Computed values

Q: What does DFT (PBEsol) give for MgGa2O4 in R3m?
A: The calculated energy band gap is 2.53 eV.

Task: estimate the HSE06 hybrid DFT result for C$_{15}$H$_{15}$ClO$_6$ in P2$_1$.
Answer: calculated energy band gap 5.29 eV

Q: What does HSE06 hybrid DFT give for rubidium gold chloride (RbAuCl$_2$) in P6$_3$/mmc?
A: The calculated energy band gap is 4.99 eV.

Task: estimate the HSE06 hybrid DFT result for rhombohedral Be(NO$_3$)F in R32.
Answer: calculated energy band gap 5.80 eV

Q: What does HSE06 hybrid DFT give for germanium tetrafluoride (GeF$_4$) in I4/mmm?
A: The calculated energy band gap is 6.44 eV.

Q: What does HSE06 hybrid DFT give for LiCa5Cd5Sn in Imm2?
A: The calculated energy band gap is 0.00 eV.

Task: estimate the HSE06 hybrid DFT result for calcium pyrotantalate (Ca$_2$Ta$_2$O$_7$) in P2$_1$.
Answer: calculated energy band gap 4.92 eV

Task: estimate the r2SCAN meta-GGA result for hafnium niobium tungsten nitride (HfNb$_5$WN$_7$) in I4mm.
Answer: calculated energy band gap 0.00 eV